Calculations on tetragonal Ti4NbRu5 (space group P4/mmm) with GGA-PBEsol yield a unit cell volume (10 atoms) of 143.7 Å³.
Calculations on triclinic Y11GaW12O48 (space group P1) with r²SCAN+U yield a unit cell volume of 910.1 Å³ and a number of formula units Z of 1.
Calculations on In6AlAs6Sb (space group R3m) with GGA-PBEsol yield a unit cell volume (hexagonal axes) of 1191 Å³ and a number of formula units Z of 3.
With GGA-PBE, we obtain for AuInAl (space group F-43m) a unit cell volume of 258.1 Å³, a number of atoms in the cell of 12 and a volume per atom of 21.51 Å³.